| compound | method | O adsorption energy from a machine-learned potential (structure relaxed with the same potential) [eV] | MLIP adsorption energy of CO (MLIP-relaxed structure) [eV] | ΔE_ads(O) − ΔE_ads(CO) (MLIP energies, MLIP-relaxed geometry) [eV] |
|---|---|---|---|---|
| Heusler SnMnPd2(111) | learned potential, on a structure that it relaxed and DFT didn't | -0.06 | -0.81 | 0.76 |